Computed values

With BLYP, we obtain for FeGaMnPd (F-43m) a heat of formation of -0.1 eV per atom.

With r2SCAN, we obtain for M-NbNdO4 a vibrational contribution to the free energy at 50 K of 65 meV per atom, a vibrational contribution to the free energy at 100 K of 64 meV per atom, a vibrational contribution to the free energy at 200 K of 54 meV per atom, a vibrational contribution to the free energy at 298 K of 36 meV per atom, a vibrational contribution to the free energy at 600 K of -54 meV per atom and a vibrational contribution to the free energy at 1000 K of -228 meV per atom.

Calculations on amorphous B65H35 at 1.476 g/cm³ with r2SCAN with HSE06's shift (remark: a learned potential made the glass; this method failed a lab check: refractive index) yield an index of refraction at 633 nm of 2.463.

With HSE06, we obtain for Ag5AlMn (P4/mmm) a mean density of states in a window of roughly ±0.4 eV centred on E_F of 0.281 states/eV per atom and a highest spin moment of any atom of 4.725 μ_B.